GGA-PBEsol predicts that CdHgZr2S6 [R32, rhombohedral] has a unit cell volume (hexagonal axes) of 661.8 Å³, a number of formula units Z of 3 and a volume per atom of 22.06 Å³. r²SCAN predicts that Mg2Ge3O8 [C2/m, monoclinic] has a unit cell volume of 269.0 Å³, a number of atoms in the cell of 26 and a volume per atom of 10.35 Å³. r²SCAN gives MoFeP [Pnma, orthorhombic] a unit-cell volume (Z = 4) of 143.3 Å³. r²SCAN gives TaNb [Cmmm, orthorhombic] a unit-cell volume of 72.16 Å³ and a number of formula units Z of 2. MACE-MPA-0 (machine-learned potential) predicts that ordered LiIn0.5Al0.5S2 [I-4, tetragonal] has a cell volume (16 atoms) of 348.0 Å³. GGA-PBE predicts that thallous tetrafluoroborate [I4_1/amd, tetragonal] has a volume of the unit cell of 398.2 Å³ and a number of formula units Z of 4. r²SCAN gives β-brass (CuZn) [Pm-3m, cubic] a unit cell volume of 24.97 Å³ and a number of atoms in the cell of 2. r²SCAN gives Ba6SrMg2 [C2/m, monoclinic] a cell volume (Z = 2) of 970.9 Å³ and a volume per atom of 53.94 Å³. PET-OMat-S (machine-learned potential) gives Be3PbS2Se2 [R3m, rhombohedral] a conventional cell volume (hexagonal axes) of 469.7 Å³ and a number of atoms in the cell of 24. r2SCAN+rVV10 gives Ba2CdAsP [Cmc2_1, orthorhombic] a cell volume V (20 atoms) of 625.4 Å³ and a volume per atom of 31.27 Å³. r²SCAN gives Tl2SnMg2Te4 [C2/m, monoclinic] a cell volume V of 612.6 Å³, a number of atoms in the cell of 18 and a volume per atom of 34.03 Å³. GGA-PBEsol gives Al3P2As [C222] a unit cell volume (24 atoms) of 509.2 Å³. GGA-PBEsol predicts that Sc3NiZn2 [P4/mmm, tetragonal] has a conventional cell volume of 102.2 Å³, a number of atoms in the cell of 6 and a volume per atom of 17.03 Å³. PET-OMAD-S+D3(BJ) (machine-learned potential) predicts that tetragonal lanthanum orthovanadate has a unit cell volume of 360.3 Å³ and a number of atoms in the cell of 24. vdW-DF3-opt1 predicts that Mg3ZnS2SeTe [Pm, monoclinic] has a cell volume V of 198.8 Å³ and a number of formula units Z of 1. r²SCAN gives ZnY4Se7 [Cm] a conventional cell volume (Z = 2) of 595.4 Å³. r2SCAN+U predicts that cobalt(IV) fluoride [P-1, triclinic] has a conventional cell volume (15 atoms) of 176.4 Å³ and a volume per atom of 11.76 Å³. r²SCAN gives Sr2Zn2TiN4 [P2_1/c, monoclinic] a unit cell volume (36 atoms) of 531.7 Å³. r2SCAN+D4 gives tellurium(IV) oxide [Fm-3m, cubic] a unit cell volume (12 atoms) of 150.7 Å³. LDA gives ordered Co2Hf0.5Zr0.5SiGe [Amm2, orthorhombic] a cell volume V of 266.5 Å³ and a number of atoms in the cell of 20. r2SCAN+rVV10 predicts that La4NiRu2Si [Pm, monoclinic] has a volume of the conventional unit cell (Z = 1) of 188.7 Å³. r2SCAN+rVV10 predicts that ilmenite silver metaantimonate has a unit cell volume (hexagonal axes) of 408.0 Å³ and a number of atoms in the cell of 30. HSE06 predicts that Y3AsP2O12 [C222, orthorhombic] has a unit-cell volume (36 atoms) of 759.3 Å³ and a volume per atom of 21.09 Å³. r²SCAN gives MgNbFe4 [F-43m, cubic] a volume of the conventional unit cell of 324.0 Å³ and a number of atoms in the cell of 24. r²SCAN predicts that CsCl-type LuCd has a conventional cell volume (2 atoms) of 48.34 Å³. r²SCAN predicts that Mn2CoGe3 [Cmmm] has a volume of the unit cell of 177.4 Å³ and a number of atoms in the cell of 12. PET-MAD-S 1.6+D3(BJ) (machine-learned potential) gives rock-salt SrO [Fm-3m] a cell volume V of 136.1 Å³ and a number of atoms in the cell of 8. PBE+D3(BJ) gives Ga4TeSe2S [R3m] a cell volume V (hexagonal axes) of 599.8 Å³ and a number of formula units Z of 3. r²SCAN gives MgInF6 [Fm-3m, cubic] a unit cell volume of 523.8 Å³ and a number of formula units Z of 4. HSE06 gives VW3CN3 [P3m1, trigonal] a volume of the unit cell of 77.82 Å³ and a number of formula units Z of 1. r²SCAN predicts that Ca2ThMoO4(AsO4)(PO4) [I4_1md, tetragonal] has a volume of the unit cell (72 atoms) of 990.7 Å³. r²SCAN predicts that CoAu2Sn4 [C2/m, monoclinic] has a cell volume V of 304.2 Å³ and a number of atoms in the cell of 14.